DFT results

Bi3In4S10 (P-1) by DFT (r2SCAN) => energy above hull 9 meV/atom, cohesive energy 3.32 eV/atom, density 5.85 g/cm³, formation energy with spin-orbit coupling -0.567 eV/atom
amorphous Si-Mg-O-N (cation ratio Si:Mg = 57:43, N/(N+O) = 0.27) by r2SCAN+rVV10 (remark: a learned potential made the glass) => density 2.874 g/cm³, Young's modulus 128.678 GPa, mean coordination of the cations 4.363, mean bond length 1.863 Å, formation energy -2.447 eV/atom
ZrMoCrN$_{3}$ (Imm2, no. 44) by PET-OMat-S (machine-learned potential) (remark: without LO-TO splitting) => highest zone-center phonon 835 cm⁻¹
Cr$_{2}$Rh$_{3}$Zn (Pmmm, no. 47) by DFT (r2SCAN) => elastic constant (C44) 127 GPa, elastic constant (C55) 78.7 GPa, elastic constant (C66) 139 GPa